First-principles data

Crystal; Space group; Functional; Result
Rb2CrSnCl6; C2/m; r²SCAN+U+rVV10; "b-axis electron effective mass 3.5 m0; electron effective mass along a direction 10° from [001] 7.8 m0; me* (10° from a*) 44 m0"
Cs3Ca2At2Cl5; I4/mmm; r²SCAN+rVV10; "mn* parallel to the (001) plane 0.36 m0; electron effective mass along the c axis 0.48 m0"
rhombohedral ZnPtO3; R-3; DFT-r2SCAN; "mn* parallel to the (001) plane 1.5 m0; electron effective mass along the c axis 1.0 m0"
orthorhombic Na3US4; Cmmm; DFT-r2SCAN; "electron effective mass along the c axis 14 m0; electron effective mass along a 20 m0; b-axis electron effective mass 29 m0"
orthorhombic Tl2BaUCl8; Pmmm; r²SCAN+rVV10; electron effective mass along a 16 m0
orthorhombic GeP; Cmc2_1; r²SCAN+rVV10; "b-axis electron effective mass 0.26 m0; electron effective mass along a 0.35 m0; electron effective mass along the c axis 0.49 m0"
monoclinic C13H10FNO4S; Pc; r²SCAN+rVV10; "b-axis electron effective mass 2.7 m0; electron m* at 17° relative to the a axis 7.6 m0; effective electron mass at 17° to the ab-plane normal 9.3 m0"
tetragonal K3PtH5; P4/mbm; DFT-r2SCAN; "mn* parallel to the (001) plane 1.2 m0; electron effective mass along the c axis 1.2 m0"
monoclinic AuO; P2_1/c; r²SCAN+rVV10; "b-axis electron effective mass 2.0 m0; electron effective mass along a direction 4° from [001] 2.2 m0; me* (4° from a*) 7.9 m0"
monoclinic Tl2Y2US6; C2/m; r²SCAN+rVV10; "electron m* at 2° relative to the a axis 6.4 m0; b-axis electron effective mass 7.6 m0; effective electron mass at 2° to the ab-plane normal 26 m0"
MnGa2Se4; I-4; DFT-r2SCAN; "mn* parallel to the (001) plane 0.40 m0; electron effective mass along the c axis 0.48 m0"
triclinic RaBi2F12; P1; DFT-r2SCAN; "electron effective mass at 3° from [1−10] 1.1 m0; electron effective mass at 19° from [110] 1.6 m0; effective electron mass at 14° to the ab-plane normal 1.9 m0"
rhombohedral NiRhF6; R-3; r²SCAN+U; "mn* parallel to the (001) plane 15 m0; electron effective mass along the c axis 9.2 m0"
Ca2Mg(AsO4)2·2H2O; P21/c; DFT-r2SCAN; "electron effective mass at 2° from [101] 0.47 m0; electron effective mass at 3° from [10−1] 0.48 m0; b-axis electron effective mass 0.50 m0"
monoclinic Na2TlRuCl8; P2/m; r²SCAN+rVV10; electron m* at 21° relative to the a axis 21 m0
monoclinic C4H13Cl2N5O2; C2/c; r²SCAN+rVV10; "effective electron mass at 5° to the ab-plane normal 4.7 m0; b-axis electron effective mass 9.8 m0; electron m* at 5° relative to the a axis 12 m0"
MnSb4S7; C2/m; r²SCAN+rVV10; "b-axis electron effective mass 0.15 m0; electron effective mass along a 0.20 m0; me* (⊥ ab) 1.5 m0"
BaLa7Mg5Nb3O24; Cm; DFT-r2SCAN; "b-axis electron effective mass 1.1 m0; electron effective mass along a direction 17° from [001] 37 m0"
tetragonal Cs4NaCuO2Se; P4/mmm; r²SCAN+rVV10; "mn* parallel to the (001) plane 0.55 m0; electron effective mass along the c axis 0.35 m0"
tetragonal Cs3ZnH5; I4/mcm; DFT-r2SCAN; "mn* parallel to the (001) plane 1.1 m0; electron effective mass along the c axis 0.60 m0"
orthorhombic KBa2PaSe5; Immm; r²SCAN+rVV10; "electron effective mass along a 2.1 m0; electron effective mass along the c axis 14 m0; b-axis electron effective mass 22 m0"
monoclinic C10H16ClCuN4S2; C2/c; r²SCAN+rVV10; "electron effective mass at 3° from [10−1] 1.0 m0; b-axis electron effective mass 7.2 m0; me* (25° from a*) 10 m0"
TaV2O6; P1; r²SCAN+U; "electron m* at 5° relative to the a axis 1.9 m0; me* at 12° from the (010) plane normal 11 m0; effective electron mass at 9° to the ab-plane normal 19 m0"
C16H12N2; P21/c; r²SCAN+rVV10; "electron effective mass along a 1.9 m0; b-axis electron effective mass 3.8 m0; me* (⊥ ab) 10 m0"
rhombohedral Bi2FeCrO6; R3; r²SCAN+U; "mn* parallel to the (001) plane 11 m0; electron effective mass along the c axis 6.2 m0"
monoclinic RbPuF5; C2/c; DFT-r2SCAN; electron effective mass along the c axis 5.6 m0
TlGeI3; Pnma; r²SCAN+rVV10; "b-axis electron effective mass 0.20 m0; electron effective mass along a 0.50 m0; electron effective mass along the c axis 0.81 m0"
monoclinic Na2Cu(AsO4)(CO3); P2_1/m; DFT-r2SCAN; "b-axis electron effective mass 9.5 m0; electron m* at 3° relative to the a axis 17 m0"
monoclinic Mn5CrO12; C2/m; r²SCAN+U+rVV10; "electron effective mass along a 2.8 m0; b-axis electron effective mass 2.8 m0"
monoclinic AuCr3O8; C2/m; r²SCAN+U; "electron effective mass at 14° from [101] 4.2 m0; b-axis electron effective mass 8.2 m0; electron effective mass at 18° from [10−1] 8.7 m0"
orthorhombic LaRhO3; Imma; DFT-r2SCAN; "electron effective mass along the c axis 1.1 m0; electron effective mass along a 1.6 m0; b-axis electron effective mass 2.3 m0"
triclinic Li2PdP4O12; P-1; DFT-r2SCAN; electron effective mass at 16° from [1−10] 12 m0